Calculated properties

Compound; Space group; System; Method; Remark; Result
MgAgAlSe3; Cm; -1% uniaxial strain along [010]; HSE06 hybrid DFT; -; calculated energy band gap 1.84 eV
Li7Ba2CuN4; Imm2; -; r2SCAN shifted to the HSE06 gap; -; "refractive index na at 589 nm 2.51; nb(589 nm) 2.58; refractive index nc at 589 nm 2.99"
YZrRuIr; #216; -; r2SCAN meta-GGA; -; "ħω_p 3.57 eV; Fermi velocity vF (rms) 5.27 ×10⁵ m/s; interconnect figure of merit ρλ 22.6 ×10⁻¹⁶ Ω m²"
ordered Cd₀.₂₅Zn₀.₇₅S; #215; point defect N_S; r2SCAN with HSE06 band edges; further charges may be stable; "no. of unpaired electrons for defect charge +2 1; no. of unpaired electrons for defect charge 0 1; no. of unpaired electrons for defect charge -1 0.00"
ordered Cd₀.₆Hg₀.₄S₀.₂Te₀.₈; #160; -; r2SCANh+SOC; -; volume per atom 32.9 Å3/atom
MnFe₂Ge₂; #51; -; r2SCAN+DMFT at 600 K with a fixed double counting, paramagnetic, from the conductivity under 0.5 eV; -; ħω_p (DMFT, σ(ω) integrated from 0 to 0.5 eV) 3.86 eV
ordered BaPt₃Sn₀.₅Ge₀.₅; #12; neutral point defect V_Ba, 30-atom cell, μi = μi(pure element); optB88-vdW; doubtful: it includes the strain energy of another functional's geometry; E_form 4.53 eV
CrNiB₃; #63; -; r2SCAN meta-GGA; -; "Cr 3d PDOS at EF (states/eV/Cr atom) 0.58; Ni 3d PDOS at EF (states/eV/Ni atom) 0.50; B 2p PDOS at EF (states/eV/B atom) 0.097"
cubic Laves phase GdFe₂; -; -; r2SCAN meta-GGA; -; "G 28 GPa; Young modulus 77 GPa"
BaNd2PdO5; P4/mbm; -; r2SCAN meta-GGA; -; formation energy from the elements -2.86 eV/atom
MnSbO₄; #30; -; r2SCAN+U; -; energy separation to the next valence band of the same spin 0.17 eV
amorphous Ge15Se85; -; -; r2SCAN+rVV10; a learned potential made the glass; "harmonic heat capacity at 500 K 0.313 J/g·K; harmonic heat capacity at 600 K 0.315 J/g·K"
Cs₄LaPm₃Se₈; #166; -; r2SCAN+rVV10; -; formation energy from the elements -2.05 eV/atom
BaHg₂Tl₂; #136; -; r2SCAN meta-GGA; -; "closest Hg–Hg contact distance 2.92 Å; distance between the nearest mercury and thallium atoms 3.11 Å; distance between the nearest barium and mercury atoms 3.63 Å"
ZnSc₂O₄; #227; -; r2SCAN meta-GGA; -; "G 80 GPa; Young modulus 207 GPa"
YCuZn₆; #166; -; r2SCAN meta-GGA; -; "CIE L* 79; a* 3; CIE b* -4; CIELAB chroma C* 5"